According to DFT (PBEsol), baddeleyite-type LuOF has a unit cell volume (Z = 4) of 158.2 Å³. According to DFT (PBEsol), Pb3SrTa2O9 (P-3m1) has a unit cell volume of 233.0 Å³, a number of atoms in the cell of 15 and a volume per atom of 15.53 Å³. At the DFT (PBE) level, CsNaAuP (Cmcm) shows a unit cell volume of 553.3 Å³, a number of atoms in the cell of 16 and a volume per atom of 34.58 Å³. According to rigid-ion Morse (force field), TiO2 (P3121) has a unit cell volume of 172.7 Å³ and a number of atoms in the cell of 9.